Calculated properties

crystal; symmetry; method; remark; result
tetragonal Ni₃Co₃Fe₂; P4̄m2; PBE; another spin order may be lower; net moment 12.07 μB/formula unit
AgNi; P4/mmm; PBEsol; -; total magnetic moment per formula unit 0.29 μB
trigonal RuOsBaO₆; P312; PBEsol; doubtful; total spin moment per formula unit 0.00 μB
tetragonal HgRuLu₂; P4/mmm; r2SCAN; -; magnetic moment 0.00 μB per formula unit
Mo2CoNi; I4/mmm; r2SCAN; another spin order may be lower; total magnetic moment 1.07 μB/formula unit
KSrNpO4; I4mm; r2SCAN; -; net magnetic moment per formula unit 2.00 μB
MnZnGa; P4/nmm; LDA; other calculations of this phase find no net moment; total magnetic moment per formula unit 2.37 μB
trigonal Ce₂NOCl; P3m1; PBEsol+U; other calculations of this phase find no net moment; net moment 2.0 μB per formula unit
tetragonal Rh₂Ru₂Cr; I4/mmm; r2SCAN; -; magnetic moment 0.00 μB/formula unit
LiNbO3-type InFeO₃; -; r2SCAN+U; -; net moment per formula unit 0.00 μB
orthorhombic Zr₃Y₂Si₃; Cmcm; r2SCAN; -; total magnetic moment 0.00 μB/formula unit
trigonal Hf₃Te₇; P3̄; rev-vdW-DF2; -; magnetic moment per formula unit 0.00 μB
rhombohedral Mn₃Mg₂LiO₈; R3m; PBEsol; another spin order may be lower; total spin moment 8.00 μB/formula unit
tetragonal FeTiCa₂O₆; P4/mmm; PBE; another spin order may be lower; total spin moment 3.31 μB per formula unit
monoclinic Pb₂RbI₄Br; P2₁/c; vdW-DF3-opt2; -; magnetic moment per formula unit 0.00 μB
monoclinic MoLaN₃; C2/c; r2SCAN; -; total magnetic moment 0.00 μB per formula unit
tetragonal CdLi₂Ge₃; I4̄2d; r2SCAN; -; net moment 0.00 μB/formula unit
triclinic RePbO₄F; P1̄; r2SCAN+rVV10; -; net moment 0.00 μB per formula unit
cubic VPbO₃; Pm3̄m; HSE06; -; net moment 1.0 μB/formula unit
monoclinic TaLi₃O₄; P2/c; HSE06; -; total spin moment per formula unit 0.00 μB
SrNi2Si; R-3m; r2SCAN; -; net magnetic moment per formula unit 0.00 μB
tetragonal Th₄N₃; I4/mmm; r2SCAN; -; net moment 0.00 μB per formula unit
tetragonal NiFe₃N; P4/mmm; PBE; -; magnetic moment 8.1 μB per formula unit
trigonal MoVSe₃Te; P3m1; HSE06; -; magnetic moment 1.05 μB/formula unit